Simulation summary

Calculations on monoclinic Cu3AgF6 (C2/m) with r2SCAN yield an elastic modulus c46 of -5.2 GPa. Calculations on NASICON-type NaSn2P3O12 (R-3) with r2SCAN yield an elastic modulus c11 of 114 GPa, an elastic modulus c12 of -0.2 GPa, an elastic modulus c13 of 59.8 GPa, an elastic modulus c33 of 135 GPa, an elastic modulus c44 of 59.8 GPa and an elastic modulus c14 of -7.4 GPa. With r2SCAN, we obtain for orthorhombic PdMg6 (Cmcm) an elastic modulus c11 of 93.6 GPa, an elastic modulus c12 of 28.4 GPa, an elastic modulus c13 of 33.2 GPa, an elastic modulus c22 of 81.8 GPa, an elastic modulus c23 of 40.8 GPa and an elastic modulus c33 of 78.4 GPa. With r2SCAN, we obtain for orthorhombic PdRhMg4La2 (Amm2) an elastic modulus c44 of 16.7 GPa, an elastic modulus c55 of 31.4 GPa and an elastic modulus c66 of 46.3 GPa. With r2SCAN, we obtain for Mg2Sn9O13 (C2/m) an elastic modulus c11 of 96.0 GPa, an elastic modulus c12 of 17.2 GPa, an elastic modulus c13 of 34.4 GPa, an elastic modulus c22 of 209 GPa, an elastic modulus c23 of 29.2 GPa and an elastic modulus c33 of 108 GPa. With r2SCAN, we obtain for orthorhombic InNb5 (Cmmm) an elastic modulus c11 of 221 GPa, an elastic modulus c12 of 119 GPa, an elastic modulus c13 of 130 GPa, an elastic modulus c22 of 247 GPa, an elastic modulus c23 of 133 GPa and an elastic modulus c33 of 235 GPa. With r2SCAN, we obtain for orthorhombic TaCa2N3 (Cmc21) an elastic modulus c11 of 172 GPa, an elastic modulus c12 of 99.6 GPa, an elastic modulus c13 of 68.0 GPa, an elastic modulus c22 of 178 GPa, an elastic modulus c23 of 81.9 GPa and an elastic modulus c33 of 90.1 GPa. With r2SCAN, we obtain for monoclinic Sc2Y3S7 (Cm) an elastic modulus c44 of 34.5 GPa, an elastic modulus c55 of 43.4 GPa, an elastic modulus c66 of 62.1 GPa, an elastic modulus c15 of -8.1 GPa, an elastic modulus c25 of -2.2 GPa and an elastic modulus c35 of -1.9 GPa. With r2SCAN, we obtain for NaRhSe2 (P-3m1) an elastic modulus c11 of 132 GPa, an elastic modulus c12 of 46.2 GPa, an elastic modulus c13 of 35.9 GPa, an elastic modulus c33 of 78.1 GPa, an elastic modulus c44 of 28.1 GPa and an elastic modulus c14 of -1.0 GPa. With r2SCAN, we obtain for tetragonal Ni5Ti3 (P4/mmm) an elastic modulus c11 of 226 GPa, an elastic modulus c12 of 197 GPa, an elastic modulus c13 of 131 GPa, an elastic modulus c33 of 309 GPa, an elastic modulus c44 of 69.5 GPa and an elastic modulus c66 of 120 GPa. Calculations on monoclinic BiCu2Pd8 (C2/m) with r2SCAN yield an elastic modulus c46 of 0.5 GPa. With r2SCAN, we obtain for Nb2V5W4 (P-1) an elastic modulus c44 of 58.4 GPa, an elastic modulus c55 of 87.0 GPa, an elastic modulus c66 of 82.2 GPa, an elastic modulus c14 of 0.0 GPa, an elastic modulus c15 of 0.5 GPa and an elastic modulus c16 of 5.5 GPa. With r2SCAN+U, we obtain for triclinic V2TaBaO8 (P1) an elastic modulus c45 of -0.4 GPa, an elastic modulus c46 of 1.3 GPa and an elastic modulus c56 of 4.9 GPa. With r2SCAN, we obtain for tetragonal ZnNb2Ti (P4/mmm) (remark: elastically unstable) an elastic modulus c11 of 142 GPa, an elastic modulus c12 of 189 GPa, an elastic modulus c13 of 118 GPa, an elastic modulus c33 of 195 GPa, an elastic modulus c44 of 79.0 GPa and an elastic modulus c66 of 100 GPa. Calculations on DyH3 (P-3c1) with r2SCAN yield an elastic modulus c11 of 198 GPa, an elastic modulus c12 of 56.2 GPa, an elastic modulus c13 of 20.0 GPa, an elastic modulus c33 of 182 GPa, an elastic modulus c44 of 40.9 GPa and an elastic modulus c14 of -1.5 GPa. With r2SCAN, we obtain for monoclinic Zn3LiNaO4 (Cm) an elastic modulus c46 of 10.0 GPa. With r2SCAN, we obtain for hexagonal InAuS2 (P63/mmc) an elastic modulus c11 of 80.3 GPa, an elastic modulus c12 of 37.5 GPa, an elastic modulus c13 of 55.0 GPa, an elastic modulus c33 of 251 GPa and an elastic modulus c44 of 5.5 GPa. With r2SCAN+rVV10, we obtain for Tl4GeS4 (Cc) an elastic modulus c44 of 11.6 GPa, an elastic modulus c55 of 8.6 GPa, an elastic modulus c66 of 7.4 GPa, an elastic modulus c15 of -1.7 GPa, an elastic modulus c25 of 4.9 GPa and an elastic modulus c35 of 2.3 GPa. Calculations on Tm2Mo3Si4 (P21/c) with r2SCAN yield an elastic modulus c44 of 105 GPa, an elastic modulus c55 of 104 GPa, an elastic modulus c66 of 127 GPa, an elastic modulus c15 of 1.3 GPa, an elastic modulus c25 of -10.5 GPa and an elastic modulus c35 of 5.4 GPa. Calculations on monoclinic Bi3Co3Nb2Mg (Cc) with r2SCAN yield an elastic modulus c46 of 12.5 GPa. With r2SCAN, we obtain for orthorhombic NaB15 (I212121) an elastic modulus c11 of 465 GPa, an elastic modulus c12 of 77.1 GPa, an elastic modulus c13 of 52.4 GPa, an elastic modulus c22 of 533 GPa, an elastic modulus c23 of 53.4 GPa and an elastic modulus c33 of 459 GPa. With r2SCAN, we obtain for Ba2Sr8Mg (C2/m) an elastic modulus c11 of 27.0 GPa, an elastic modulus c12 of 6.1 GPa, an elastic modulus c13 of 3.1 GPa, an elastic modulus c22 of 24.4 GPa, an elastic modulus c23 of 5.9 GPa and an elastic modulus c33 of 25.8 GPa. Calculations on Ag3AsO4 (R3c) with r2SCAN yield an elastic modulus c11 of 89.8 GPa, an elastic modulus c12 of 66.1 GPa, an elastic modulus c13 of 74.7 GPa, an elastic modulus c33 of 93.5 GPa, an elastic modulus c44 of 16.9 GPa and an elastic modulus c14 of 3.2 GPa. Calculations on Ni5Pt4Cu (C2/m) with r2SCAN yield an elastic modulus c44 of 123 GPa, an elastic modulus c55 of 67.0 GPa, an elastic modulus c66 of 111 GPa, an elastic modulus c15 of 20.3 GPa, an elastic modulus c25 of 4.8 GPa and an elastic modulus c35 of -32.4 GPa. Calculations on triclinic AgCaP3O9 (P-1) with r2SCAN yield an elastic modulus c11 of 176 GPa, an elastic modulus c12 of 43.0 GPa, an elastic modulus c13 of 44.8 GPa, an elastic modulus c22 of 103 GPa, an elastic modulus c23 of 45.9 GPa and an elastic modulus c33 of 88.2 GPa. With r2SCAN, we obtain for orthorhombic BiIn2Pt3 (Cmcm) an elastic modulus c11 of 153 GPa, an elastic modulus c12 of 120 GPa, an elastic modulus c13 of 86.3 GPa, an elastic modulus c22 of 159 GPa, an elastic modulus c23 of 88.7 GPa and an elastic modulus c33 of 258 GPa. Calculations on Ni3Cu (Pmmm) with r2SCAN yield an elastic modulus c44 of 128 GPa, an elastic modulus c55 of 52.8 GPa and an elastic modulus c66 of 129 GPa. With r2SCAN, we obtain for orthorhombic gallium vanadate (Pnc2) an elastic modulus c44 of 23.0 GPa, an elastic modulus c55 of 87.5 GPa and an elastic modulus c66 of 125 GPa. With r2SCAN, we obtain for Sr2Pt3Si5 (Ibam) an elastic modulus c44 of 74.5 GPa and an elastic modulus c66 of 73.6 GPa. With r2SCAN, we obtain for monoclinic CsC3ON3 (P21/c) an elastic modulus c46 of 0.8 GPa. With r2SCAN, we obtain for monoclinic Ba6Si2O (P21/c) an elastic modulus c11 of 40.1 GPa, an elastic modulus c12 of 18.0 GPa, an elastic modulus c13 of 16.8 GPa, an elastic modulus c22 of 29.3 GPa, an elastic modulus c23 of 14.8 GPa and an elastic modulus c33 of 37.1 GPa. Calculations on cubic Cr4MgSe8 (F-43m) with r2SCAN yield an elastic modulus c11 of 70.4 GPa, an elastic modulus c12 of 41.5 GPa and an elastic modulus c44 of 24.2 GPa.